ordered In0.25Ga0.75As0.25Sb0.75 (Cm, monoclinic)
functional: r2SCAN meta-GGA
unit-cell volume: 374.5 Å³
number of atoms in the cell: 16

Br2Cl4CsRbRu (I-4m2, tetragonal)
functional: PET-OMat-S (machine-learned potential)
volume of the unit cell: 585.0 Å³
number of formula units Z: 2